Computed values

crystal & symmetry & theory & electronic dielectric constant with a scissor shift to the HSE06 band gap & ε_static (E_g widened to the HSE06 value) \\
\hline
YAlN2 & Pmc2_1, No. 26 & PBEsol, with the gap widened to HSE06's & 5.3 & 12.0 \\
tetragonal TlInTe2 & I4/mcm & PBEsol, with the gap widened to HSE06's & 11.8 & 40.4 \\